First-principles data

1. Nb₅Zn (P6̄2m, no. 189): DFT (r2SCAN) unit-cell volume 106.7 Å³, number of formula units Z 1